DFT results

compound, symmetry, theory, result
MnCo3H4, "Pm-3m, No. 221", r²SCAN, unit cell volume 51.92 Å³; number of formula units Z 1; volume per atom 6.490 Å³
SnPbSi, "P3m1, No. 156", LDA, unit cell volume 175.8 Å³; number of formula units Z 2